First-principles data

SOGGA gives WMoRu2 [P4/mmm] a unit cell volume of 57.41 Å³ and a number of atoms in the cell of 4. PET-OMat-S (machine-learned potential) gives IrNi$_2$PdSi$_4$ [Pm, #6] a volume of the unit cell (Z = 1) of 107.7 Å³. PET-MAD-S 1.6 (machine-learned potential) gives ordered In$_{0.5}$Sc$_{0.5}$N [I-42d, #122] a cell volume of 241.7 Å³ and a number of atoms in the cell of 16. DFT-r2SCAN predicts that InO$_4$Pa [I4$_1$/a, #88] has a cell volume (Z = 4) of 307.9 Å³.